Calculated properties

| Crystal | Space group | Functional | Wulff-averaged surface energy from slabs optimized by a machine learning interatomic potential without DFT relaxation [J/m^2] | Surface area share of the dominant form in the equilibrium morphology (slabs relaxed by ML potential, not DFT) [%] | Equilibrium morphology flatness from MLFF-optimised slabs without DFT re-optimisation | Elongation of the Wulff polyhedron based on surface slabs relaxed by a machine-learned force field instead of DFT | Wulff shape sphericity (MLIP-relaxed slabs, no DFT relaxation) |
|---|---|---|---|---|---|---|---|
| CaMgCd4 | P6/mmm | a learned potential, on slabs that it relaxed and DFT didn't | 0.79 | 55 | 1.19 | 1 | 0.96 |
| orthorhombic La2O2(CN2) | Fmmm | a learned potential, on slabs that it relaxed and DFT didn't | 0.65 | 98 | 1.39 | 1.03 | 0.83 |